Computed values

At the SevenNet-0 (machine-learned potential) level, ScInN2 (space group P4/mmm) shows a unit cell volume of 49.20 Å³ and a number of formula units Z of 1.